Calculated properties

crystal, space group, functional, result
CuYSrTe2Se, Cmcm, r2SCAN+rVV10, C11 97.2 GPa; C12 33.6 GPa; C13 22.8 GPa; C22 78.5 GPa; C23 31.8 GPa; C33 101 GPa
RuRhSr2O6, R-3, DFT-r2SCAN, C15 4.2 GPa
Al8NbHf3, R3m, DFT-r2SCAN, C11 266 GPa; C12 63.4 GPa; C13 69.1 GPa; C33 260 GPa; C44 107 GPa; C14 8.1 GPa
TiZnAs2O6, Cm, DFT-r2SCAN, C46 9.2 GPa
In2Se3, R-3c, r2SCAN+rVV10, C11 106 GPa; C12 63.7 GPa; C13 46.5 GPa; C33 98.9 GPa; C44 15.1 GPa; C14 1.0 GPa
BaHgSe2, Pmc21, r2SCAN+rVV10 and r2SCAN, C11 64.4 GPa; C12 26.3 GPa; C13 23.1 GPa; C22 55.1 GPa; C23 29.9 GPa; C33 56.7 GPa
CoFeMnSb, F-43m, DFT-r2SCAN, C11 272 GPa; C12 141 GPa; C44 125 GPa
CoAgTeO6, Cc, r2SCAN+U, C44 34.8 GPa; C55 32.5 GPa; C66 74.9 GPa; C15 10.7 GPa; C25 2.5 GPa; C35 13.7 GPa